DFT results

## LiV2SbOF14 (#9)
r2SCAN+U+rVV10 results
barrier height for layer gliding: 1.32 meV/Å^2

## molybdenum trisulphide (MoS3) (#11)
rev-vdW-DF2 results
barrier height for layer gliding: 1.89 meV/Å^2
sliding energy barrier (higher value if there are two interlayer gaps): 1.89 meV/Å^2

## Nb4Mo10P7S14 (#150)
r2SCAN+rVV10 results
barrier height for layer gliding: 0.35 meV/Å^2
sliding energy barrier (higher value if there are two interlayer gaps): 1.17 meV/Å^2